First-principles data

compound & space group & method & result \\
\hline
DyTlSeTe & R3m & DFT-PBE & cell volume (hexagonal axes, 12 atoms) 388.2 Å³; volume per atom 32.35 Å³ \\
La$_{2}$Cu$_{4}$As$_{2}$P & C222$_{1}$ & DFT-r2SCAN & cell volume (Z = 4) 686.3 Å³ \\